{"formula": "Ba2Ag4Zn2SiGe", "sg": "Pmm2", "case": "1 + 1 superlattice", "xc": "r²SCAN+SOC", "atomic volume [Å3/atom]": 22.9}
{"formula": "Mg2 O6 P1 Y1", "sg": "C2/c", "xc": "r²SCAN+rVV10", "atomic volume [Å3/atom]": 12.0}